First-principles data

| formula | symmetry | system | theory | remark | result |
|---|---|---|---|---|---|
| olivine-type GeMg₂S₄ | - | self-localized hole | DFT-r2SCAN | - | stabilisation energy of the self-trapped state 0.07 eV; height of the level above the top of the valence band 0.68 eV; structural distortion energy ΔE_dist 0.61 eV |
| KNaNbOF5 | Pna21 | - | DFT-r2SCAN | - | formation energy from the elements -3.24 eV per atom |
| La₃MgPd₁₂ | P4/mmm | - | DFT-r2SCAN | - | N_5d(E_F) of La in states/(eV·La atom) 0.38; N_4f(E_F) of La in states/(eV·La atom) 0.027; N_4d(E_F) of Pd in states/(eV·Pd atom) 0.35 |
| TiIrSi | Pnma | - | phonons alone in r2SCAN, at 300 K | - | r2SCAN electron mean free path at 300 K 1.2 nm |
| GeIn₂O₆Pt | R3 | - | vdW-DF2 | - | formation energy from the elements -1.31 eV per atom |
| BaGeO₆Te | P312 | tellurium monovacancy (V_Te), in the growth limit that most favours this defect | r2SCAN with HSE06 band edges | further charges may be stable | E_form at the VBM (q = +3) 3.50 eV; E_form at the VBM (q = +2) 4.41 eV; E_form at the VBM (q = +1) 6.55 eV; E_form at the VBM (q = 0) 8.91 eV; E_form at the VBM (q = -1) 11.53 eV; E_form at the VBM (q = -2) 14.97 eV |
| Ba₂S₂SnTe₂ | P2₁/m | - | r2SCAN+rVV10 | - | average Bader volume per Ba atom 27.8 Å3; average Bader volume per Sn atom 20.4 Å3; average Bader volume per Te atom 47.3 Å3; average Bader volume per S atom 30.9 Å3 |
| C₁₂H₁₃FO₄ | P2₁ | - | r2SCAN+rVV10 | - | per-atom electron population of the occupied F(2p) states 5.3; mean energy of the filled fluorine 2p states measured from the valence band edge -5.53 eV |
| Li3RhO3 | R-3 | - | DFT-r2SCAN | - | distance between the nearest lithium and oxygen atoms 1.87 Å; distance between the nearest rhodium and oxygen atoms 2.07 Å |
| CsPbCO₃H | P-6m2 | - | DFT-r2SCAN | - | directional harmonic mean hole mass ⟨1/m_h*⟩⁻¹ 0.200 m_0 |
| CoIr | Pnma | - | DFT-r2SCAN | - | B_0 268 GPa |
| AuIn₄Pt₂ | R-3m | - | DFT-r2SCAN | - | real part of the relative permittivity at 633 nm -9.1; imaginary relative permittivity (2nk) at 633 nm 10 |
| N₇Sc₈ | Fm-3m | - | DFT-PBEsol | - | B_0 191 GPa |
| O₆PdPtSr | P312 | - | r2SCAN shifted to the HSE06 gap | - | theoretical absorption onset relative to the band gap 0.07 eV; lowest photon energy with direct absorption coefficient α_dir ≥ 10 μm⁻¹ 1.09 eV; maximum theoretical PV efficiency for a 0.5-micrometer-thick absorber (direct absorption only) 29.5 % |
| tetragonal FeNi(001)/cubic SrTiO₃(100) Schottky contact | - | - | r2SCAN+rVV10 with HSE06 band edges | this method failed a lab check: a barrier's change between two metals on one substrate | φ_Bn 0.375 eV; φ_Bp 2.96 eV |
| MoTa(1 1 0) | I4/mmm | slab thickness = 14.4 Å | BEEF-vdW | doubtful: it includes the strain energy of another functional's geometry | surface energy 3.37 J/m^2 |